DFT results

r²SCAN run on CeNiSi₂(010) [Cmcm], slab: large finished: *CH₃ adsorption energy ΔE from r2SCAN = 0.09 eV